First-principles data

Compound  Functional  Calculated band gap of the first layer [eV]  Calculated band gap of the second layer [eV]
LaAlxLu1−xO3 (x = 0.25)/PbSnO3 heterostructure, (001) orientation, at the in-plane lattice constant of PbSnO3  a dielectric-dependent hybrid + spin-orbit coupling  6.376  3.003
KNbO3/LaGaxLu1−xO3 (x = 0.5) heterostructure, (001) orientation, at the in-plane lattice constant of KTaO3  a dielectric-dependent hybrid + spin-orbit coupling  2.902  6.660